With DFT (r2SCAN), we obtain for EuRh2 [Fd-3m, No. 227] (-2.4% biaxial strain in the (001) plane) a density of states within about 0.2 eV of the Fermi energy of 2.182 states/eV per atom, a degree of spin polarisation around E_F of 77.53 %, a maximum local spin moment of 6.422 μB, an E_strain of 11.92 meV per atom and an average in-plane stress (tensile positive) of -4.429 GPa. With hybrid DFT (HSE06), we obtain for ordered Sc0.5In0.5N [Pmc2_1, No. 26] a largest principal value of the lattice thermal conductivity tensor at 300 K (HSE06, phonon BTE) of 59.29 W/mK and an increase in lattice thermal conductivity on isotopic purification at 300 K (HSE06) of 0.42 %. With r2SCAN+rVV10, we obtain for amorphous Ga26Ge12Te62 (remark: a learned potential made the glass; its conductivities tend to be high) a Cahill-Watson-Pohl minimum thermal conductivity at T = 300 K of 0.28 W/mK, a high-temperature limit of the Cahill-Pohl minimum thermal conductivity of 0.28 W/mK, a longitudinal sound velocity v_l of 2.44 km s⁻¹ and a v_T of 1.37 km s⁻¹. With DFT (r2SCAN), we obtain for V6IrSi [Pm-3, No. 200] a modulus of elasticity in shear of 113 GPa, a Young's modulus (Y) of 291 GPa, a Poisson's ratio of 0.29, a mass per unit volume of 8.31 g/cm³, a bulk modulus B of 230 GPa and a universal anisotropic index of 0.08. Calculations on HfMn4Al [F-43m, No. 216] with DFT (r2SCAN) yield an intraband plasma frequency of 1.99 eV, a Fermi velocity v_F (rms) of 1.89 ×10⁵ m/s and a ρ_0λ product of 26.0 ×10⁻¹⁶ Ω m². With DFT (r2SCAN), we obtain for Mg2Pd8Pt3 [P-1, No. 2] a Pd–Pd nearest-neighbor distance of 2.74 Å, a Mg–Pd nearest-neighbor distance of 2.75 Å, a Pt–Pt nearest-neighbor distance of 2.75 Å and a Pd–Pt nearest-neighbor distance of 2.76 Å. With r2SCAN with HSE06 band edges, we obtain for the point defect Y(i) in M-YTaO4 an E(2-/3-) - E_VBM of 5.37 eV and an E_CBM - E(2-/3-) of 0.34 eV. With DFT (r2SCAN), we obtain for La2Ir4AuAs3 [P-4m2] a real part of the dielectric function at 633 nm of 9.0 and an imaginary dielectric function ε_2(633 nm) of 18. Calculations on SrNi2V2O8·2H2O [C2/m, No. 12] with r2SCAN+U shifted to the HSE06 gap yield a static refractive index n(0) of 1.97, an electronic contribution to the dielectric constant of 3.87, a refractive index n (λ = 589 nm) of 2.02, a static electronic birefringence of 0.069, an optical anisotropy Δn (589 nm) of 0.073 and an Abbe number (ν_d) of 26. Calculations on V2Ni [Fmmm, No. 69] with DFT (r2SCAN) yield an Im ε_inter at ħω = 0.5 eV of 75, an Im ε_inter at ħω = 0.75 eV of 56, an Im ε_inter at ħω = 1 eV of 55, an Im ε_inter at ħω = 1.25 eV of 52, an Im ε_inter at ħω = 1.5 eV of 39 and an Im ε_inter at ħω = 2 eV of 25. With r2SCAN+rVV10, we obtain for ZnCo2Se4 [P3m1] a mass per unit volume of 5.84 g/cm³, an energy above the convex hull of competing phases of 156 meV per atom, a cohesive energy of the solid of 3.54 eV per atom and an electronic DOS g(E_F) of 0.41 per eV per atom. With r2SCAN+D3(BJ), we obtain for W2SnS3Se3 [Cm, No. 8] a frequency of the lowest Γ-point optical mode (negative values denote imaginary frequencies) of 51.18 cm-1. Calculations on Heusler TmPd2Sn with DFT (r2SCAN) yield an intraband plasma frequency of 4.76 eV, a Fermi velocity v_F (rms) of 6.21 ×10⁵ m/s and a ρ_0λ product of 14.0 ×10⁻¹⁶ Ω m². With HSE06+BSE, we obtain for Mg2RuH6 [Fm-3m] (at 3 GPa) a refractive index at 589 nm including excitonic effects of 2.418. Calculations on Pb2Mg2SSe3 [P4mm] with DFT (PBEsol) yield an effective mass of electrons of 0.23 m0. Calculations on LiCuAl2S4 [Pc, No. 7] with r2SCANh yield a formation energy per atom of -1.3 eV per atom. With r2SCAN+U, we obtain for NiAu2F8 [P2_1/c, No. 14] (at 600 K) a median velocity of phonons carrying heat along the worst-conducting direction of 0.94 km s⁻¹ and a median phonon scattering time for heat-carrying modes in the direction of poorest heat conduction of 3.9 ps. Calculations on Ba2VF6 [P21/c] with r2SCAN+U yield an E_hull of 37 meV per atom and a mass per unit volume of 4.74 g/cm³. Calculations on Ba2ZnSi2O7 [C2/c, No. 15] with DFT (r2SCAN) yield an elastic modulus c44 of 29.2 GPa, an elastic modulus c55 of 39.7 GPa, an elastic modulus c66 of 30.4 GPa, an elastic modulus c15 of -15.6 GPa, an elastic modulus c25 of 4.9 GPa and an elastic modulus c35 of -16.6 GPa. Calculations on Y4SiS3 [Pm-3m, No. 221] with hybrid DFT (HSE06) yield a calculated bandgap energy of 0.0 eV. Calculations on Ca2MgAl2Si3O12 [P-1, No. 2] with DFT (r2SCAN) yield an elastic modulus c11 of 237 GPa, an elastic modulus c12 of 71.3 GPa, an elastic modulus c13 of 74.2 GPa, an elastic modulus c22 of 250 GPa, an elastic modulus c23 of 77.5 GPa and an elastic modulus c33 of 285 GPa. With DFT (r2SCAN), we obtain for TaRu7 [P-6m2, No. 187] (at 600 K) a median phonon MFP for thermal transport of 11 nm, a median speed of heat-carrying phonons of 2.4 km s⁻¹ and a median τ_ph (heat carriers) of 5.4 ps. Calculations on VW2CN2 [P-6m2, No. 187] with PBEsol+DMFT yield a highest long-lived on-site d-electron moment in the paramagnetic (PM) phase of 0.152 μB and a max. d-shell μ_inst of 1.708 μB. Calculations on the BaFe2As2 (001) surface [I4/mmm, No. 139] with DFT (r2SCAN) yield a surface IP of 1.2 eV. With DFT (r2SCAN), we obtain for Y2VIr3 [R-3m, No. 166] an elastic modulus c11 of 321 GPa, an elastic modulus c12 of 108 GPa, an elastic modulus c13 of 123 GPa, an elastic modulus c33 of 327 GPa, an elastic modulus c44 of 46.4 GPa and an elastic modulus c14 of 3.7 GPa. With DFT (r2SCAN), we obtain for Sc4Ir2Zn [R-3m] a color coordinate L* of 72, a color coordinate a* of 1, a b* value of 6 and a CIELAB chroma C* of 6. With DFT (PBEsol), we obtain for Pb5C4Ge [I-4m2, No. 119] an average volume per atom of 21 Å³/atom. With DFT (r2SCAN), we obtain for the Li2LaTa2O7 (103) surface [I4/mmm, No. 139] (outermost layer a half layer of O, subsurface O and Li) a surface energy γ of 1.0 J/m². With DFT (r2SCAN), we obtain for LuTaB4 [Immm, No. 71] a 2p orbital population per B atom (occupied states) of 2.5 and an occupied B 2p band centre relative to E_F of -5.20 eV. Calculations on CaLaFe4Ge4 [P4/mmm, No. 123] with hybrid DFT (HSE06) yield a magnetic moment of 1.2 μB/atom. With DFT (r2SCAN), we obtain for BiAlCrO6 [P4_2nm, No. 102] an absolute value of the nuclear quadrupole coupling constant of aluminum of 2.62 MHz, a highest Al NQR frequency of 0.734 MHz, a V_zz at the Cr nucleus of -9.61 ×10²¹ V/m², an asymmetry parameter of the electric field gradient at Cr of 0.38, an absolute value of the nuclear quadrupole coupling constant of chromium of 34.8 MHz and a highest Cr NQR frequency of 17.8 MHz. With DFT (r2SCAN), we obtain for Ce2Zn3Ge6 [Cmcm, No. 63] a magnetic polarization J of 0.11 T and a spin polarization at the Fermi level of 36 %.